beta-caesium chloride; PBE; unit cell volume (Z = 4) 354.4 Å³
Na₄Li₂Co₃O₆ [C2/c, monoclinic]; PBE+U; cell volume 753.6 Å³; number of formula units Z 4; volume per atom 12.56 Å³
Ba₂CuO₂I [R3̄m, rhombohedral]; r2SCAN+rVV10; unit-cell volume (hexagonal axes, Z = 3) 492.1 Å³
TbMg₇ [Im3̄m, cubic]; PBE; unit cell volume 390.9 Å³; number of atoms in the cell 16
NaBa₂BiSe [P6₃/mmc, hexagonal]; r2SCAN; cell volume V 366.2 Å³; number of atoms in the cell 10; volume per atom 36.62 Å³
MgYRh₂Ge₂ [P3̄m1, trigonal]; MS0; conventional cell volume (6 atoms) 103.6 Å³
tantalum(III) nitride (TaN) [P6₃/mmc, hexagonal]; PET-OMat-S (machine-learned potential); volume of the unit cell 87.43 Å³; number of atoms in the cell 8
PbMgSe₂ [Cm, monoclinic]; r2SCAN+rVV10; unit cell volume 215.4 Å³; number of atoms in the cell 8